DFT results

Ba2Sb in Pnma; r²SCAN+rVV10; volume of the conventional unit cell 498.5 Å³; number of atoms in the cell 12
Ga6P5As in C222; LDA; volume of the conventional unit cell (24 atoms) 482.5 Å³
LiBaP in P4/nmm; HSE; conventional cell volume 146.8 Å³; number of atoms in the cell 6
Li5AlSi2 in P-6m2; GGA-PBE; unit cell volume 131.8 Å³; number of atoms in the cell 8